Simulation summary

Mg2Ag2Au3 (C2/m) by r2SCAN -> bare conduction-electron plasma energy E_p 7.09 eV, minimum Drude plasma frequency over polarization directions 6.77 eV, plasmonic quality factor −ε_1/ε_2 at 633 nm 2.3, solar absorptance of an opaque sample 19 %, fraction of daylight transmitted by a 10-nm-thick film 40 %, spectral width of the hyperbolic regime 0.00 eV